Within r²SCAN, RhPt7Bi2Sb2 (I4/mmm) is found to have a cell volume V of 499.7 Å³ and a number of formula units Z of 2. Within r²SCAN, tetragonal Cu1 Rh1 Zr4 (P4/nbm, tetragonal) is found to have a conventional cell volume (12 atoms) of 230.9 Å³. Within r2SCAN+SOC, orthorhombic Ag1 La1 Pt2 Tl2 (Cccm, orthorhombic) is found to have a unit-cell volume (Z = 4) of 530.8 Å³. Within SevenNet-0 (machine-learned potential), Cd3SSeTe (P3m1) is found to have a volume of the conventional unit cell (6 atoms) of 183.8 Å³ and a volume per atom of 30.63 Å³. Within r²SCAN, RbTlPb2Se6 (P1) is found to have a conventional cell volume of 338.6 Å³ and a number of atoms in the cell of 10. Within HSE06, La2Ni3Au4 (Fmmm) is found to have a unit cell volume (36 atoms) of 660.6 Å³ and a volume per atom of 18.35 Å³. orthorhombic Hf3 Sc1 (Pmmn, orthorhombic) was studied in r²SCAN, where its unit cell volume (Z = 2) equals 181.1 Å³ and its volume per atom equals 22.64 Å³. trigonal In2 La3 Zn1 (P-3m1, trigonal) was studied in PET-MAD-S 1.6 (machine-learned potential), where its conventional cell volume (12 atoms) equals 351.5 Å³.